DFT (r2SCAN) predicts that tetragonal manganese palladium arsenide MnPd5As (space group P4/mmm) (parallel spins) has a D(E) averaged from about 0.4 eV below to about 0.4 eV above EF of 0.319 states/eV per atom, a spin polarization ratio near the Fermi energy of 23.49 % and a max. atomic spin moment ms of 4.217 μB.

r2SCAN+U gives monoclinic CaMo(BO3)2 (space group C2/c) a mean-field ordering temperature of 6.9 K and a θCW of -6.2 K.

DFT (r2SCAN) gives triclinic strontium tungsten nitride SrWN3 (space group P1) (at a temperature of 300 K) a lattice thermal conductivity along the a axis of 9.4 W/(m K), a b-axis lattice thermal conductivity of 5.3 W/(m K) and a phonon thermal conductivity parallel to c of 5.2 W/(m K).

HSE06 + spin-orbit coupling gives conduction electrons in tetragonal NbO(AsO4) (space group P4/n) a maximum PF/τ at room temperature of 6.7 ×10¹⁰ W/(m K² s), a maximum PF/τ at 600 K of 17 ×10¹⁰ W/(m K² s) and a maximum PF/τ at 900 K of 22 ×10¹⁰ W/(m K² s).